Simulation summary

GaNiMgSr [#160] was studied in r2SCAN, where its shortest Ni–Ga distance equals 2.48 angstrom, its shortest Mg–Ni distance equals 2.66 angstrom and its shortest Sr–Mg distance equals 3.26 angstrom.

Within r²SCAN+rVV10, AgCmSe2 [P-421m] is found to have a V$_{zz}$ at the Ag nucleus of 5.45 ×10²¹ V/m², an EFG asymmetry parameter η at the Ag site of 0.00, a V$_{zz}$ at the Se nucleus of 10.5 ×10²¹ V/m² and an EFG asymmetry parameter η at the Se site of 0.62.